ZnMn2N in Cmcm; DFT (r2SCAN); density 6.69 g/cm³; energy above competing phases 16 meV/atom; cohesive energy 3.57 eV/atom; states at Fermi level 0.30 per eV per atom
AlSc2Si2 in P4/mbm; DFT (r2SCAN); density 3.32 g/cm³; cohesive energy 4.94 eV/atom; states at Fermi level 0.306 per eV per atom
ScO2 in C2/m; DFT (r2SCAN); density 4.04 g/cm³; energy above competing phases 77 meV/atom; cohesive energy 6.38 eV/atom
BiSnCu8Ba4As6 in I-42m; DFT (r2SCAN); density 7.246 g/cm³; mean distance to the nearest neighbour 2.708 Å; lattice constant a 6.339 Å; lattice constant c 20.93 Å; mean distance from the Cu site to its first shell of neighbours 2.614 Å
MnMoV5Nb in Amm2; DFT (r2SCAN); density 7.522 g/cm³; mean distance to the nearest neighbour 2.560 Å; lattice constant a 2.999 Å; lattice constant b 6.007 Å; lattice constant c 12.22 Å; mean distance from Nb to its 14 nearest neighbours 2.829 Å
MgSrH4 in Cmc21; DFT (r2SCAN); density 2.59 g/cm³; energy above competing phases -6 meV/atom; cohesive energy 2.63 eV/atom
amorphous Ni52Si29Nb19; DFT (r2SCAN) (remark: a learned potential made the glass); density 7.54 g/cm³
Sc5Si6 in Cmmm; r2SCAN+rVV10; density 3.36 g/cm³; energy above competing phases 27 meV/atom; cohesive energy 5.33 eV/atom; states at Fermi level 0.37 per eV per atom
NbInBaO5 in C2/c; DFT (r2SCAN) (remark: elastically unstable); density 5.62 g/cm³
NiP in Pbca; DFT (r2SCAN); density 5.96 g/cm³; energy above competing phases 17 meV/atom; cohesive energy 4.49 eV/atom; states at Fermi level 0.29 per eV per atom
InNiCr2 in R-3m; DFT (r2SCAN); density 7.86 g/cm³; energy above competing phases 65 meV/atom; cohesive energy 3.55 eV/atom; states at Fermi level 0.37 per eV per atom
LiNH7B in Pnma; r2SCAN+rVV10; density 0.74 g/cm³ [experimental value: density = 0.673 g/cm³ (powder)]